Simulation summary

formula	symmetry	method	ΘD (elastic) [K]
HfZr2Cu	P4/mmm, #123	DFT (LDA)	289.0
Ti2HfMoC4	C2/m, #12	DFT-PBEsol	742.8